{"formula": "lithium metavanadate (LiVO3)", "sg": "C2/m, monoclinic", "xc": "r2SCAN+rVV10", "unit cell volume (Z = 4) [Å³]": 227.4}
{"formula": "InAlSc2N4", "sg": "Cmmm, orthorhombic", "xc": "PET-MAD-S 1.6 (machine-learned potential)", "conventional cell volume [Å³]": 174.4, "number of atoms in the cell": 16}
{"formula": "Y2CN2O2", "sg": "P-3m1, trigonal", "xc": "PBEsol", "unit cell volume [Å³]": 95.65, "number of atoms in the cell": 7}
{"formula": "La4Fe3O12", "sg": "P-1", "xc": "r²SCAN", "unit-cell volume (Z = 1) [Å³]": 234.5}